Formula & Space group & Theory & Result \\
\hline
tetragonal FePt$_2$ & No. 141 & r2SCAN & ρ 17.1 g/cm3 \\
tetragonal EuAgTeF & No. 129 & HSE06 & net magnetization 1.75 Bohr magnetons per atom \\
monoclinic NaH$_5$P$_2$O$_6$ & No. 9 & r2SCAN & electron effective mass along a direction 2° from [100] 0.87 m_e; electron effective mass along the b axis 0.88 m_e; electron effective mass at 2° from the normal to the ab plane 4.5 m_e \\
tetragonal Be$_2$SnPbP$_4$ & No. 82 & EV93 & calculated lowest direct bandgap 0.802 eV \\